Crystal & Symmetry & Theory & ΔE$_{mix}$ vs. P63mc InN and P63mc AlN [meV per atom] \\
\hline
ordered Al$_{0.25}$In$_{0.75}$N & Cm, monoclinic & PBE & 68.50 \\